{"compound": "CaTiNbIr2", "space_group": "I-4m2", "method": "DFT (r2SCAN)", "mean Bader charge on calcium atoms [e]": 1.41, "mean Bader charge on titanium atoms [e]": 1.41, "mean Bader charge on niobium atoms [e]": 1.13, "mean Bader charge on iridium atoms [e]": -1.98}
{"compound": "Pd2TeSe2", "space_group": "P21/m", "method": "DFT (r2SCAN)", "mean Bader charge on palladium atoms [e]": 0.06, "mean Bader charge on tellurium atoms [e]": 0.18, "mean Bader charge on selenium atoms [e]": -0.15}
{"compound": "Ti4Mo3Ni", "space_group": "Pmmm", "method": "DFT (r2SCAN)", "mean Bader charge on titanium atoms [e]": 1.13, "mean Bader charge on molybdenum atoms [e]": -1.08, "mean Bader charge on nickel atoms [e]": -1.29}
{"compound": "Mg4AuBi", "space_group": "Pmc21", "method": "DFT (r2SCAN)", "mean Bader charge on magnesium atoms [e]": 1.49, "mean Bader charge on gold atoms [e]": -3.52, "mean Bader charge on bismuth atoms [e]": -2.42}